Calculated properties

Formula & Method & Unit cell volume [Å³] & Number of atoms in the cell & Volume per atom [Å³] \\
\hline
alpha-Al & PBEsol & 64.75 & 4 & 16.19 \\